Within r2SCAN, monoclinic TlTm(SO4)2 [C2/m, #12] (remark: 4f levels left out) is found to have an energy above the convex hull of 0.0 meV per atom, a mass density of 4.69 g/cm³ and a heat of formation with spin-orbit effects included of -2.058 eV per atom.
orthorhombic Ba2ZnP2 [Ibam, #72] was studied in r2SCAN+rVV10, where its theoretical bandgap energy equals 0.8 eV.
ZnSTe (Te content 56.25%)/ZnCdS (Zn content 50%) on ZnSe(001) was studied in HSE06 + SOC, where its E_c(Zn0.5Cd0.5S) - E_c(ZnS0.4375Te0.5625) equals -0.699 eV, its E_v(ZnS0.4375Te0.5625) - E_v(Zn0.5Cd0.5S) equals 1.291 eV, its theoretical energy gap of ZnS0.4375Te0.5625 equals 1.977 eV and its theoretical energy gap of Zn0.5Cd0.5S equals 2.570 eV.
tetragonal K2TeBr2Cl4 [I4/m, #87] was studied in r2SCAN+rVV10 shifted to the HSE06 gap, where its ordinary refractive index at 589 nm equals 2.12 and its refractive index n in the crystallographic c direction at λ = 589 nm equals 2.36.
PdPtZn [Pm] was studied in r2SCAN, where its 400–700 nm absorption cross section per volume of a sphere in water in the small-particle limit equals 19 μm²/μm³ and its 700–1350 nm absorption cross section per volume of a sphere in water in the small-particle limit equals 4.3 μm²/μm³.
Within r2SCAN, trigonal SrMg2Ag2In [P-3m1, #164] is found to have a G of 20.0 GPa, an elastic modulus of 51.7 GPa, a Poisson's ratio ν of 0.29, a mass density of 5.35 g/cm³, a bulk modulus B of 38.5 GPa and a universal anisotropic index of 0.82.
monoclinic Cu5F8 [C2/m, #12] was studied in r2SCAN+U, where its V/N equals 12 Å³ per atom.
Within HSE06 + SOC, holes in Ag2InGaTe4 [I-4] is found to have a Seebeck coefficient (1e+18 cm⁻³ doping, 300 K) of 414 uV/K, a Seebeck coefficient (1e+19 cm⁻³ doping, 300 K) of 236 uV/K, a Seebeck coefficient (1e+20 cm⁻³ doping, 300 K) of 98 uV/K and a Seebeck coefficient (1e+21 cm⁻³ doping, 300 K) of 28 uV/K.